Compound & Symmetry & Case & Method & Mean atomic volume [Å³ per atom] \\
\hline
AlSi & P$\bar{3}$ & - & r2SCAN meta-GGA & 18.4 \\
FeK$_2$S$_2$F & P$\bar{3}$m1 & - & r2SCAN meta-GGA & 20.2 \\
Zn$_3$Pt$_4$Mn & I4/mmm & - & r2SCAN meta-GGA & 14.3 \\
InZnHf$_2$ & P4/mmm & - & r²SCAN+rVV10 & 19.2 \\
Rh$_8$Ga$_7$MgF$_{48}$ & R$\bar{3}$ & - & r²SCAN0 & 11.6 \\
TlHTe & P-1 & - & SevenNet-l3i5+D3(BJ) (machine-learned potential) & 28.8 \\
Pd$_3$IrHf$_4$ & Pm & - & r2SCAN meta-GGA & 18.4 \\
Ca2MnPd5Cu2 & P4/mbm & - & r2SCAN meta-GGA & 16.9 \\
MoN$_2$ & P6$_3$/mmc & uniaxially strained by +1.2% along [11$\bar{2}$0] & DFT (PBEsol) & 9.4 \\
ZrCaGeO$_5$ & P$\bar{1}$ & - & r2SCAN meta-GGA & 13.3 \\
BiRbCl$_6$ & R$\bar{3}$m & - & WC & 33.1 \\
ordered Hf$_{0.5}$Ti$_{0.5}$Br$_{1.5}$Cl$_{1.5}$ & P31m & 3:3 superlattice & r²SCAN+D3(BJ) & 27.5 \\
ordered Mg$_{0.5}$Zn$_{0.5}$O & I4$_1$/amd & - & r2SCAN meta-GGA & 9.5 \\
FeSeO$_4$F & P$\bar{1}$ & - & r²SCAN+U & 13.3 \\
V3CuN & Pm-3m & - & DFT (PBEsol) & 11.4 \\
Rh$_2$NiNb$_2$ & C2/m & - & r2SCAN meta-GGA & 14.8 \\